Computed values

1. ZrPd5 [Cmmm]: r2SCAN meta-GGA shear modulus 71.0 GPa, Young's modulus 188 GPa, Poisson ratio 0.33, density 11 g/cm³, hydrostatic bulk modulus 180 GPa, universal anisotropy index 0.50
2. LuZrFeGe2 [C2/m], on the lattice of ScZrFeGe2: rev-vdW-DF2 density of states within about 0.2 eV of the Fermi level 0.678 states/eV per atom
3. a-In5Ge34Te61 (at.%): r2SCAN with HSE06's shift (remark: a learned potential made the glass) refractive index at 1550 nm 4.531
4. In2SbP [I-42d]: HSE06 hybrid DFT formation energy -0.3 eV per atom
5. half-Heusler FeZrTe, at a temperature of 300 K: r2SCAN meta-GGA frequency below which heat is carried (50%) 112 cm-1, frequency below which heat is carried (90%) 185 cm-1
6. Na3Tl3PbCl8 [R-3m]: r2SCAN+rVV10 hole mass (in the ab plane) 2.8 m_e, hole mass (along c) 2.6 m_e
7. PbZnSe2 [C2/m]: r2SCAN meta-GGA mean distance from the Zn site to its 6 nearest neighbours 2.804 Å
8. Ca4Pd3Pt [P4/mmm]: r2SCAN meta-GGA absorption of a small sphere in water (400 to 700 nm) 36 μm²/μm³, absorption of a small sphere in water (700 to 1350 nm) 3.6 μm²/μm³
9. OsRh36Sn23 [R3], no spin: r2SCAN meta-GGA density 10.33 g/cm³, cohesive energy 4.94 eV/atom, states at Fermi level 0.56 per eV per atom
10. FeAl2 [Pnma]: r2SCAN meta-GGA field gradient Vzz (Fe) 3.39 ×10²¹ V/m², field gradient's asymmetry (Fe) 0.84
11. Rb2ZnSnO4 [Pca2_1], (1 0 1) surface plane: r2SCAN meta-GGA surface energy 0.6 J/m²
12. NaCu2TaSe4 [P-42m]: r2SCAN+rVV10 nearest neighbours (Cu–Se) 2.43 Å, nearest neighbours (Ta–Se) 2.43 Å, nearest neighbours (Na–Se) 2.90 Å
13. Rb4GeO4 [P2_1/c]: r2SCAN meta-GGA gap slope with pressure 165 meV/GPa, calculated gap slope with log volume -4.69 eV, calculated least direct gap slope with log volume -4.60 eV, hydrostatic bulk modulus 28.5 GPa
14. HfCo2 [P6_3/mmc], (11-20) surface plane: r2SCAN meta-GGA surface energy 2.5 J/m²
15. LaAu2Zn5 [Immm]: r2SCAN meta-GGA formation energy -0.4 eV per atom
16. Ho3GaS6 [Cmc2_1]: r2SCAN meta-GGA (remark: without LO-TO splitting) highest zone-center phonon frequency 376 cm⁻¹
17. Sr4O2TeSe [Amm2]: DFT-LDA (remark: doubtful: it includes the strain energy of another functional's geometry) formation energy -2.4 eV per atom
18. Ni12Al11Si [P4/mmm]: r2SCAN meta-GGA volume 12 Å³ per atom
19. KPdPS4 [I4/mcm]: r2SCAN+rVV10 shifted to the HSE06 gap refractive index at 589 nm (across c) 2.06, refractive index at 589 nm (along c) 2.68
20. Ac2Zn6Si3 [P-62m]: r2SCAN meta-GGA volume 20 Å³ per atom
21. Mg3Ni2Si4 [C2/m]: r2SCAN meta-GGA plasma frequency 4.91 eV, rms Fermi velocity 6.00 ×10⁵ m/s, resistivity times mean free path 13.1 ×10⁻¹⁶ Ω m², lowest plasma frequency 3.26 eV, highest plasma frequency 6.56 eV, resistivity times mean free path along best axis 7.73 ×10⁻¹⁶ Ω m²
22. HfSiO4 [I4_1/amd]: HSE06 hybrid DFT calculated least direct gap 7.63 eV
23. SrAuCuSi2 [I-4m2], -1.6% [001] uniaxial strain: PET-OMAD-S (machine-learned potential) lowest optical phonon at the zone centre (negative if imaginary) 65.30 cm⁻¹
24. TaPt2S4 [C2/m], (1 1 -2) surface plane: r2SCAN+rVV10 (remark: perhaps lowered by a distortion) surface energy 0.2 J/m²
25. K2BaSrI6 [R3]: r2SCAN+rVV10 electrons per atom (filled shells, K 3p) 6.0, band centre from the valence band top (filled shells, K 3p) -12.32 eV, electrons per atom (filled shells, Ba 5p) 6.0, band centre from the valence band top (filled shells, Ba 5p) -11.92 eV, electrons per atom (filled shells, I 5p) 5.8, band centre from the valence band top (filled shells, I 5p) -0.72 eV
26. LaTa3O9 [P2_1/m]: r2SCAN meta-GGA energy above hull 0.0 meV/atom, cohesive energy 7.42 eV/atom, density 8.01 g/cm³, formation energy with spin-orbit coupling -3.312 eV/atom
27. VSb2O5 [Pnma]: r2SCAN+U mean electron effective mass 1.30 electron masses
28. CoNiSi2 [Pmn2_1]: r2SCAN meta-GGA density 6.17 g/cm³, energy above competing phases 27 meV/atom, cohesive energy 5.13 eV/atom, states at Fermi level 0.27 per eV per atom
29. RbCe2CuS4 [Cmcm]: r2SCAN+rVV10 volume 25 Å³ per atom
30. Hf2Rh3 [I4/mmm]: GGA-PBEsol volume 16 Å³ per atom
31. Zr5Si3 on GaSb(001): r2SCAN with HSE06 band edges (remark: this method failed a lab check: a barrier's change between two contacts on one III–V crystal; this method failed a lab check: a barrier's change between two nitrides or other such compounds on Si or Ge) electron barrier 0.493 eV, hole barrier 0.0444 eV
32. Cr3MnIr12 [P4/mmm]: r2SCAN meta-GGA mean Bader charge (Cr) 1.14 e, mean Bader charge (Mn) 1.01 e, mean Bader charge (Ir) -0.37 e